Computed values

1. ordered Hf0.25Ti0.75N in Cmmm, no. 65: r²SCAN electrical resistivity due to phonon scattering at room temperature in the direction of highest conductivity, calculated with r²SCAN 22.18 micro-ohm cm